DFT results

Within r2SCAN, cubic ZnIn2 (Fm-3m) is found to have an absorption cross section per particle volume (C_abs/V) for a small sphere immersed in water, 400 to 700 nm of 8.4 μm²/μm³ and an absorption cross section per particle volume (C_abs/V) for a small sphere immersed in water, 700 to 1350 nm of 1.9 μm²/μm³.

hexagonal Mg3AgAl3Ge2 (P-62m) was studied in r2SCAN, where its imaginary dielectric function ε_2 (interband only) at 3 eV equals 28 and its imaginary dielectric function ε_2 (interband only) at 5 eV equals 5.4.

Within r2SCAN+rVV10, tetragonal CdBeTe2 (I-42d) is found to have an occupation n_4d per Cd atom of 10, a normalized first moment of the occupied Cd 4d projected density of states about the VBM of -8.40 eV, an occupation n_5s per Te atom of 1.6, a normalized first moment of the occupied Te 5s projected density of states about the VBM of -11.02 eV, an occupation n_5p per Te atom of 4.6 and a normalized first moment of the occupied Te 5p projected density of states about the VBM of -2.36 eV.

monoclinic SeI3 (C2/m) was studied in r2SCAN+rVV10, where its nearest-neighbour spacing d(Se–Se) equals 2.39 Å, its minimum Se–I interatomic distance equals 2.70 Å and its nearest-neighbour spacing d(I–I) equals 3.01 Å.

Within r2SCAN with HSE06 band edges, the Ce_Ga defect in CuAu-ordered GaAs0.5P0.5 (in the growth that favours it most) is found to have a defect formation energy ΔH_D,q (q = +2, E_F = E_V) of 3.35 eV, a defect formation energy ΔH_D,q (q = +1, E_F = E_V) of 2.56 eV, a defect formation energy ΔH_D,q (q = 0, E_F = E_V) of 2.87 eV, a defect formation energy ΔH_D,q (q = -1, E_F = E_V) of 5.23 eV and a defect formation energy ΔH_D,q (q = -2, E_F = E_V) of 7.18 eV.

Within r2SCAN, hexagonal Y2AgAuO4 (P-6m2) (at 300 K) is found to have a frequency at which the normalised accumulated lattice thermal conductivity reaches 50% of 47 cm^-1 and a frequency at which the normalised accumulated lattice thermal conductivity reaches 90% of 184 cm^-1.

HP1-silicon disulfide (+2.4% shear strain between [010] and [100]) was studied in TASK, where its hole effective mass (harmonic mean over directions) equals 1.942 mₑ.

trigonal Sn2GeSe3 (P3m1) was studied in r2SCAN (remark: without LO-TO splitting), where its highest phonon wavenumber at q = 0 (without LO–TO splitting) equals 186 cm^-1.

Within r2SCAN, monoclinic In4Sn (C2/m) is found to have an occupation n_5p per Sn atom of 2.3 and a barycentre of the filled part of the Sn 5p band referenced to the Fermi energy of -3.01 eV.

Within r2SCAN, tetragonal Y5Ga2Bi (I4/mcm) is found to have an imaginary dielectric function ε_2 (interband only) at 3 eV of 11 and an imaginary dielectric function ε_2 (interband only) at 5 eV of 7.5.

Within PBEsol, orthorhombic CSi7 (Pmm2) (remark: without LO-TO splitting) is found to have a highest phonon wavenumber at q = 0 (without LO–TO splitting) of 698 cm^-1.

cubic Nb2CrRu (Fm-3m) was studied in WC (remark: doubtful: it includes the strain energy of another functional's geometry), where its formation energy per atom equals -0.14 eV/atom.

Within r2SCAN, tetragonal Y2PdPt3Ge4 (P-4m2) is found to have an occupation n_4d per Y atom of 2.0, a barycentre of the filled part of the Y 4d band referenced to the Fermi energy of -2.70 eV, an occupation n_4d per Pd atom of 9.3, a barycentre of the filled part of the Pd 4d band referenced to the Fermi energy of -3.64 eV, an occupation n_5d per Pt atom of 8.9 and a barycentre of the filled part of the Pt 5d band referenced to the Fermi energy of -4.25 eV.

Within r2SCAN, orthorhombic CrPd3Au2 (Cmmm) is found to have a plasma frequency ω_p of 3.95 eV, a v_F,rms of 3.26 ×10⁵ m/s, a figure of merit ρ_0λ of 12.8 ×10⁻¹⁶ Ω m², a minimum plasma frequency of 3.60 eV, a maximum plasma frequency of 4.44 eV and a figure of merit ρλ along the optimal transport axis of 10.6 ×10⁻¹⁶ Ω m².

Within HSE06, the Te_As-Cu_Ga associate in gallium arsenide (GaAs) is found to have an acceptor ionization energy (0/-) of 0.22 eV and a (0/-) charge transition level below the CBM of 1.13 eV.

Within r2SCAN, orthorhombic SrCu4Ge2 (Cmmm) is found to have a DOS at the Fermi level of 0.32 per eV per atom.

The (0001) face of hexagonal BaMg3 (P63/mmc) (8.0 Å film) was studied in r2SCAN, where its DOS within ~0.2 eV of E_F equals 0.893 states/eV per atom.

Within r2SCAN, Sc2Au7Zn12 (P-3) is found to have a calculated energy gap including spin-orbit interaction of 0.00 eV.

orthorhombic VRhIr (Cmcm) was studied in r2SCAN, where its average volume per atom equals 13.6 Å³ per atom.

cubic Hf4Rh7Ge6 (Im-3m) was studied in r2SCAN, where its stiffness matrix element C11 equals 306 GPa, its stiffness matrix element C12 equals 141 GPa and its stiffness matrix element C44 equals 106 GPa.

Within HSE06+SOC, holes in CdZnO2 (Pna21) is found to have a peak relaxation-time-normalized power factor at 300 K of 12 ×10¹⁰ W/(m K² s), a peak relaxation-time-normalized power factor at 600 K of 36 ×10¹⁰ W/(m K² s) and a peak relaxation-time-normalized power factor at 900 K of 55 ×10¹⁰ W/(m K² s).

NaAgTcF6 (P-31c) was studied in r2SCAN, where its electron band mass equals 31.00 mₑ.

orthorhombic RbAuTe (Pmma) was studied in HSE06+SOC, where its intrinsic electrical conductivity in the a direction divided by the relaxation time at 900 K equals 0.0028 ×10¹⁸ per Ω m s, its σ_bb/τ at zero doping and T = 900 K equals 0.00056 ×10¹⁸ per Ω m s and its intrinsic σ/τ along c at 900 K equals 0.00061 ×10¹⁸ per Ω m s.

Within r2SCAN, monoclinic Y4PTeS2 (P2/m) is found to have a plasma frequency ω_p of 3.59 eV, a v_F,rms of 5.77 ×10⁵ m/s, a figure of merit ρ_0λ of 23.6 ×10⁻¹⁶ Ω m², a minimum plasma frequency of 2.73 eV, a maximum plasma frequency of 4.01 eV and a figure of merit ρλ along the optimal transport axis of 19.4 ×10⁻¹⁶ Ω m².

strontiohurlbutite (SrBe2(PO4)2) was studied in r2SCAN, where its average partial charge on strontium by Bader partitioning equals 1.71 e, its average partial charge on beryllium by Bader partitioning equals 1.77 e, its average partial charge on phosphorus by Bader partitioning equals 3.90 e and its average partial charge on oxygen by Bader partitioning equals -1.63 e.

orthorhombic Pd3Se (Cmcm) was studied in r2SCAN (remark: metallic, and in good metals electrons carry most of the heat), where its ratio of bulk to shear moduli (K/G) equals 3.78, its compressional wave velocity equals 3.91 km s⁻¹, its transverse speed of sound equals 1.73 km s⁻¹, its average elastic wave velocity v_m equals 1.95 km s⁻¹, its Θ_D equals 227 K and its minimum lattice thermal conductivity equals 0.63 W m⁻¹ K⁻¹.

Fr2FeS2 (Ibam) was studied in r2SCAN+rVV10, where its effective electron mass in the c direction equals 0.53 mₑ, its conduction-band effective mass along b equals 2.2 mₑ and its effective electron mass in the a direction equals 2.7 mₑ.

Within r2SCAN+U+rVV10, rhombohedral CsBiCo2Br8 (R-3) is found to have a formation energy per atom of -0.93 eV/atom.

Within r2SCAN+U, tetragonal Cu3GeO4 (I-42m) is found to have a solar absorptance α_s (opaque) of 83 %, a visible light transmittance of a 10 nm film of 87 %, a width of the hyperbolic frequency range of 0.00 eV and an absorptive part ε_2 of the interband dielectric function averaged from 800 to 2500 nm of 6.5.

Within PBEsol, cubic BeZrIrAl (P-43m) is found to have a DOS within ~0.4 eV of E_F of 0.537 states/eV per atom and a ΔE vs. F-43m order of 134.8 meV per atom.

The (100) face of tetragonal HfNbC2 (I41/amd) was studied in r2SCAN, where its surface energy equals 1.65 J m⁻².

Within r2SCAN+rVV10, triclinic C19H16F4O (P-1) is found to have a formation energy relative to the convex hull of 277 meV per atom, an E_coh of 4.98 eV/atom and a calculated density of 1.46 g/cm^3.